DFT results

crystal  space group  theory  remark  result
rhombohedral GaF3  R-3c, #167  DFT-r2SCAN  -  cell volume (hexagonal axes) 276.7 Å³; number of formula units Z 6
tetragonal Cu2SnSiP4  I-4, #82  BEEF-vdW  -  cell volume 321.3 Å³; number of formula units Z 2
tetragonal SrFe2Al2O6  I4cm, #108  PBE+U  -  cell volume (Z = 4) 664.4 Å³
cubic Y3PbS4  Pm-3m, #221  DFT-PBEsol  -  cell volume (8 atoms) 173.3 Å³
fluorite CaF2  -  r2SCAN, at 300 K with vibrations  -  cell volume 164.3 Å³; number of formula units Z 4
orthorhombic Mg2Pd5Bi  Pbam, #55  DFT-r2SCAN  -  cell volume (16 atoms) 264.0 Å³; volume per atom 16.50 Å³
monoclinic Y2TaNbN4O2  C2, #5  DFT-PBEsol  -  cell volume 244.8 Å³; number of formula units Z 2; volume per atom 12.24 Å³
YBi2SbS6  Cm  PBE+D3(BJ)  -  cell volume (20 atoms) 497.9 Å³
B2 NdHg  -  DFT-HSE06  doubtful: the run may have ended in a false, metastable or unconverged electronic or spin state  cell volume (Z = 1) 61.43 Å³
monoclinic BiVO4  Cc, #9  DFT-PBE  -  cell volume 397.4 Å³; number of formula units Z 4; volume per atom 16.56 Å³
C6H5N3  P21/m  DFT-r2SCAN  -  cell volume (Z = 2) 306.6 Å³
monoclinic LiInHfTeSe6  C2, #5  r2SCAN+rVV10  -  cell volume (20 atoms) 504.0 Å³
hexagonal Ag3Sb  P6_3/mmc, #194  DFT-r2SCAN  -  cell volume 155.4 Å³; number of atoms in the cell 8
rhombohedral AgBiTeSe  R3m, #160  r2SCAN+rVV10  -  cell volume (hexagonal axes) 319.6 Å³; number of formula units Z 3
trigonal PbAs2O6  P-31m, #162  MACE-MPA-0 (machine-learned potential)  -  cell volume (9 atoms) 120.0 Å³
orthorhombic ReRh2  Cmcm, #63  DFT-HSE06  -  cell volume (Z = 4) 163.7 Å³; volume per atom 13.64 Å³
monoclinic Sr3CaRu2O9  P2_1/c, #14  DFT-r2SCAN  -  cell volume (Z = 4) 787.2 Å³; volume per atom 13.12 Å³
tetragonal ThGeO4  I4_1/amd, #141  DFT (LDA)  -  cell volume 336.3 Å³; number of formula units Z 4; volume per atom 14.01 Å³
MgGeTiSnO6  R3  DFT-PBE  -  cell volume (hexagonal axes, 30 atoms) 363.4 Å³; volume per atom 12.11 Å³
Cd2ZnO3  R3m  DFT-r2SCAN  -  cell volume (hexagonal axes, 18 atoms) 233.5 Å³
tetragonal PbHg2SeTe2  I4/mmm, #139  DFT-r2SCAN  -  cell volume 345.7 Å³; number of formula units Z 2
rhombohedral HfTeH2  R3m, #160  DFT-r2SCAN  -  cell volume (hexagonal axes) 165.0 Å³; number of atoms in the cell 12
α-quartz GeO2  P3_121, #152  rigid-ion Morse (force field)  -  cell volume 149.6 Å³; number of atoms in the cell 9
trigonal TiSi7C8  P3m1, #156  DFT-HSE06  -  cell volume (Z = 1) 169.8 Å³; volume per atom 10.61 Å³